At the DFT (PBEsol) level, Sr4BaS5 [I4/mmm] shows a frequency of the lowest Γ-point optical mode (negative values denote imaginary frequencies) of 46.42 1/cm, an ε_∞ (isotropic average) of 4.884, a directionally averaged long-wavelength refractive index of 2.210 and an extraordinary minus ordinary refractive index of -0.002.
According to DFT (r2SCAN), Fe37Ni36B12Si10Cr5 glass (remark: a learned potential made the glass; some cells are partly ordered) has a mass per unit volume of 7.47 g/cc.
At the r2SCAN+U and HSE06 level, Ca2MnSbO6 [P-1] shows a high-frequency dielectric constant ε_∞ of 4.17, an ε_ion of 11.8, a real part of the refractive index of 2.04, a refractive index anisotropy (Δn) of 0.100, a sub-bandgap reflectance of 0.117 and an electronic polarizability of 14.4 Å³ per formula unit.
At the r2SCAN+rVV10 level, Ag2PtBr8 [C2/m] shows an in-plane electron effective mass of 1.1 mₑ, an electron density-of-states effective mass of 3.6 mₑ, an effective density of states in the conduction band at 300 K of 1.7e+20 cm^-3, an energy distance from the lowest conduction band to the next of 0.34 eV, a hole effective mass m_p* of 2.7 mₑ and an in-plane hole effective mass of 2.8 mₑ.
According to hybrid DFT (HSE06), the (100) surface plane of FeCoPt2 [I4/mmm] (t_film = 7.5 Å) has a computed E_gap of 0.0 eV.
At the r2SCAN+rVV10 level, Fm-3m LiCl(100) on Fm-3m Na2Te(111) shows an interface separation energy of 0.227 J/m², a minimum interfacial distance of 2.69 Å and an interface dipole (ID) of 0.284 eV.
According to DFT (r2SCAN), MgIn2Sn2 [P4/mbm] has a density of states at the Fermi level with spin-orbit coupling of 0.43 per eV per atom.
According to DFT (r2SCAN), Sr2CdO3 [P-3m1] (carriers: electrons, per-atom: 0.05) has a SC transition temperature (r2SCAN, electron-doped, 0.05 e⁻/atom) of 1.9 K, a r2SCAN-based critical temperature for superconductivity in anisotropic theory under n-type doping of 0.05 electrons per atom of 1.9 K, an e-ph coupling parameter for 0.05 excess electrons per atom using the r²SCAN functional of 0.45 and a logarithmic average phonon frequency ω_log at a doping of 0.05 electrons per atom in r2SCAN of 23.9 meV.
According to r2SCAN+rVV10 shifted to the HSE06 gap, RbLiAc2S4 [Cmcm] has a n_∞ of 2.11, a high-frequency dielectric constant ε_∞ of 4.47, a 589 nm refractive index of 2.20, a long-wavelength refractive-index anisotropy of 0.035, a birefringence value (Δn) at λ = 589 nm of 0.043 and a V_d of 17.
At the DFT (r2SCAN) level, Ti5Si2P [I4/mcm] shows a worst-axis ρ_0λ of 18.7 ×10⁻¹⁶ Ω m².
At the DFT (r2SCAN) level, V3Zn4 [P21/m] shows an average Bader volume per V atom of 12.6 Å^3 and an average Bader volume per Zn atom of 14.9 Å^3.
According to DFT (r2SCAN), Ba2Ag2Al [C2/c] has a second-order elastic constant C11 of 38.7 GPa, a second-order elastic constant C12 of 15.6 GPa, a second-order elastic constant C13 of 24.9 GPa, a second-order elastic constant C22 of 50.4 GPa, a second-order elastic constant C23 of 25.4 GPa and a second-order elastic constant C33 of 52.7 GPa.
At the hybrid DFT (HSE06) level, the (101) surface plane of barium trisulfide [P-421m] (S-terminated, with Ba beneath, from the bulk band edges) shows a surface ionization potential (IP) of 5.1 eV.
According to r2SCAN+rVV10, IrSbS4 [C2/m] has a max. phonon frequency of 365 1/cm, an average phonon wavenumber of 242 1/cm, a T_D derived from the average phonon frequency of 464 K, a largest frequency gap in the phonon band structure of 19 1/cm, a zero-point vibrational energy of 45.0 meV/atom and a specific heat at constant volume at 298 K of 0.298 J/(g K).
At the DFT (r2SCAN) level, EuPtIn [Pnma] shows an occupation n_5d per Eu atom of 1.7, a barycentre of the filled part of the Eu 5d band referenced to the Fermi energy of -2.93 eV, an occupation n_4f per Eu atom of 6.8, a barycentre of the filled part of the Eu 4f band referenced to the Fermi energy of -0.35 eV, an occupation n_5d per Pt atom of 9.0 and a barycentre of the filled part of the Pt 5d band referenced to the Fermi energy of -3.17 eV.
According to r2SCAN shifted to the HSE06 gap, lithium azide [C2/m] has a computed absorption threshold measured from the band-gap energy of 0.50 eV, a photon energy at which the direct absorption coefficient reaches 10 μm⁻¹ of 5.88 eV, an α_direct at λ = 589 nm of 0.00 per μm and a limiting efficiency of a 0.5-micrometre-thick solar cell based on the direct absorption spectrum of 0.0 %.